Calculated properties

Fe3Ni6H8 (C2/m) by DFT (r2SCAN) -> incompressibility 79 GPa
orthorhombic LaVO3 by hybrid DFT (HSE06) -> average altermagnetic spin splitting (HSE06) 0.011 eV
Al2 Co3 Fe3 V4 (I4/mmm, no. 139) by DFT (PBEsol) -> net magnetization 0.3 μ_B/atom
ordered Mg0.5Zn0.5S (Pmn2_1, no. 31) by DFT (r2SCAN) -> Froehlich coupling parameter of the electron polaron 0.736, stabilisation energy of the electron polaron 35 meV, electron effective mass including polaronic renormalisation 0.28 m0, αh 1.57, E_bind of the hole polaron 75 meV
Ba1 Ca4 Zn2 (Cmmm, no. 65) by DFT (r2SCAN) -> n(Ba 5p) per atom summed over filled states 6.0, centre of gravity of the occupied Ba 5p states with respect to the Fermi energy -14.22 eV, n(Zn 3d) per atom summed over filled states 10, centre of gravity of the occupied Zn 3d states with respect to the Fermi energy -7.08 eV
Ga2 Hf1 Mg1 O6 (R3, no. 146) by r2SCAN+D3(BJ) -> ⟨ε∞⟩ 3.925, orientationally averaged refractive index in the long-wavelength limit 1.981, optical birefringence (extraordinary minus ordinary) -0.045
BaMgSn (P4/nmm) by DFT (r2SCAN) -> density of states at the Fermi level with spin-orbit coupling 0.07 per eV per atom
Er1 Pt2 Si1 (Pnma, no. 62), (100) slab by DFT (r2SCAN) -> surface formation energy 1.7 J/m2
Ag3 Nb1 S4 (P-43m, no. 215), N(S) center, under the most favorable growth conditions for the defect by r2SCAN+rVV10 with HSE06 band edges (remark: further charges may be stable) -> E_f(q = +1, EF = E_VBM) 3.68 eV, E_f(q = -1, EF = E_VBM) 4.35 eV
CsPaTe2Cl (P21/m) by r2SCAN+rVV10 -> magnitude of the Cl quadrupole coupling constant 5.12 MHz, frequency of the uppermost Cl NQR line 2.69 MHz
Rb1 Si4 Ta16 Te16 (P4/m, no. 83) by r2SCAN+rVV10 -> V/N 28 A^3/atom
MgAg5Ga (P4/mmm) by DFT (r2SCAN) -> spectral width of the indefinite-permittivity range 0.00 eV, mean imaginary dielectric constant ε₂ due to interband transitions at wavelengths of 800 to 2500 nm 24
ordered Mg0.5Zn0.5Se (P-4m2, no. 115) by r2SCAN+rVV10 and r2SCAN -> elastic tensor component C11 95.9 GPa, elastic tensor component C12 29.4 GPa, elastic tensor component C13 49.6 GPa, elastic tensor component C33 78.5 GPa, elastic tensor component C44 29.4 GPa, elastic tensor component C66 12.2 GPa
Al2 Mn1 Mo1 (P4mm, no. 99) by DFT (r2SCAN) -> hydrostatic bulk modulus 161 GPa
Ni2 O1 Ti4 (Fd-3m, no. 227) by HSEsol -> incompressibility 199 GPa
In1 Pd2 Te1 (P-6m2, no. 187) by MACE-MPA-0 (machine-learned potential) -> incompressibility 76 GPa
C2 N2 Te2 Zn1 (C2/m, no. 12), at 0.5 GPa by DSH -> calculated minimum vertical band gap 2.957 eV
Ag1 Cl6 Rb2 Sb1 (P2_1/c, no. 14) by r2SCAN+rVV10 -> energy above hull (E_hull) 3 meV/atom, energy of cohesion 3.08 eV atom⁻¹, D_calc 3.56 g/cm3, formation energy with SOC -1.527 eV atom⁻¹
Ga1 Pt1 Sc1 (Pnma, no. 62), (210) slab, Pt termination above Sc by DFT (r2SCAN) -> surface formation energy 1.4 J/m2
Ag2 Ba1 S1 Si1 Te3 (Cm, no. 8) by r2SCAN+rVV10 shifted to the HSE06 gap -> calculated absorption onset energy minus bandgap 0.99 eV, optical absorption edge at 10 μm⁻¹ (direct transitions only) 2.81 eV, direct contribution to the absorption coefficient at 589 nm 0.44 per μm, limiting efficiency of a 0.5-micrometre-thick solar cell based on the direct absorption spectrum 10.8 %
Al2TeSe4 (I4/m), -2% uniaxial strain along [110] by GW (G0W0 from HSE06) -> calculated bandgap 2.7 eV
TiMnV4Mo2 (Pmmn), -0.8% biaxial strain in the (001) plane by DFT (PBEsol) -> V/N 13 A^3/atom
Br5 Cs2 S1 U1 (I4mm, no. 107) by r2SCAN+U -> electron effective mass for density of states calculations 10 m0, CB effective density of states at room temperature 8.4e+20 per cm³, energy separation to the next conduction band of the same spin 0.00 eV, mh* 4.0 m0, hole density-of-states effective mass 6.6 m0, effective density of states in the valence band at room temperature 4.3e+20 per cm³
Bi6 O18 Te1 Ti3 (P1, no. 1) by DFT (r2SCAN) -> n(Te 5s) per atom summed over filled states 0.7, centroid of the occupied Te 5s PDOS (E_VBM = 0) -9.65 eV, n(Te 5p) per atom summed over filled states 1.2, centroid of the occupied Te 5p PDOS (E_VBM = 0) -5.67 eV, n(O 2p) per atom summed over filled states 5.0, centroid of the occupied O 2p PDOS (E_VBM = 0) -2.42 eV
Ag3 S1 Te1 (R-3, no. 148) by DFT (r2SCAN) -> free-carrier plasma frequency 1.85 eV, Fermi-surface rms average of vF 2.16 ×10⁵ m/s, ρ0 × λ 36.5 ×10⁻¹⁶ Ω m², minimum plasma frequency 1.67 eV, maximum plasma frequency 2.17 eV, resistivity scaling figure of merit ρλ for the best axis 29.4 ×10⁻¹⁶ Ω m²
CaGe2/InGaAs2(110) Schottky contact by DFT (r2SCAN) -> specific interface energy γi -0.10 J/m2
melt-quenched amorphous (Ta2O5)0.331(ZrO2)0.496(Al2O3)0.173 by r2SCAN+rVV10 (remark: a learned potential made the glass) -> material density 6.30 g/cm3
Al1 Ir2 Ti1 (Fm-3m, no. 225) by mBEEF -> formation energy per atom -1.0 eV atom⁻¹
Cu2 F8 Ni1 (P2_1/c, no. 14) by r2SCAN+U -> average Bader charge of Cu 1.60 e, average Bader charge of Ni 1.59 e, average Bader charge of F -0.60 e
Mg1 Mn2 O4 (I4_1/a, no. 88) by r2SCAN+U -> mean Mg on-site force constant 179 N/m, mean Mn on-site force constant 323 N/m, mean O on-site force constant 206 N/m
NaBr(100)/Sm2O2Te(103) interface by r2SCAN+rVV10 with HSE06 band edges (remark: 4f levels left out) -> valence band discontinuity ΔEv (positive if higher in NaBr) -3.05 eV, conduction band discontinuity ΔEc (positive if higher in NaBr) 0.267 eV
Ga1 Mg4 Rh5 (P4/mmm, no. 123) by DFT (r2SCAN) -> electric field gradient Vzz at Ga -1.96 ×10²¹ V/m², asymmetry parameter of the electric field gradient at Ga 0.00, magnitude of the Ga quadrupole coupling constant 8.11 MHz, frequency of the uppermost Ga NQR line 4.05 MHz